Within PBEsol, AlBP2 (#160) (remark: without LO-TO splitting) is found to have a top zone-centre optical mode of 707 cm^-1. Within PBE, Au2BiSn (P-6m2) (remark: without LO-TO splitting) is found to have a top zone-centre optical mode of 146 cm^-1. In4P3Bi (I-42m) was studied in PET-OMAD-S (machine-learned potential) (remark: without LO-TO splitting), where its top zone-centre optical mode equals 316 cm^-1. Within PBE, δ-TiH2 (Fm-3m) (remark: without LO-TO splitting) is found to have a top zone-centre optical mode of 1286 cm^-1. rhombohedral CuScO2 was studied in PBEsol (remark: without LO-TO splitting), where its top zone-centre optical mode equals 693 cm^-1. Within r2SCAN+rVV10, KAsBr6 (R-3) (remark: without LO-TO splitting) is found to have a top zone-centre optical mode of 212 cm^-1. rock-salt HfN (at 3 GPa) was studied in PBE (remark: without LO-TO splitting), where its top zone-centre optical mode equals 499 cm^-1. Within r²SCAN, tetragonal WO3 (#130) (remark: without LO-TO splitting) is found to have a top zone-centre optical mode of 1077 cm^-1.